First-principles data

At the rev-vdW-DF2 level, epsilon-GaTe [P-6m2] shows a unit-cell volume of 245.4 Å³, a number of atoms in the cell of 8 and a volume per atom of 30.68 Å³.

At the PET-MAD-S 1.6 (machine-learned potential) level, AgAuGa2Se4 [C2] shows a unit-cell volume (16 atoms) of 395.5 Å³.

At the DFT-r2SCAN level, CaCdO2 [P4/mmm] shows a unit-cell volume of 53.36 Å³ and a number of formula units Z of 1.

At the DFT-PBE level, cubic rubidium cadmium chloride shows a unit-cell volume (Z = 1) of 146.3 Å³ and a volume per atom of 29.26 Å³.

According to r2SCAN+rVV10, Sr5P3F [P63/mcm] has a unit-cell volume of 454.7 Å³ and a number of atoms in the cell of 18.

According to PBE0, Ag3CuS2 [I41/amd] has a unit-cell volume (48 atoms) of 921.1 Å³.

At the DFT-PBEsol level, AgCdCl3 [C2/m] shows a unit-cell volume of 479.8 Å³, a number of formula units Z of 4 and a volume per atom of 23.99 Å³.

At the DFT-r2SCAN level, B19 NbPt shows a unit-cell volume of 64.90 Å³ and a number of formula units Z of 2.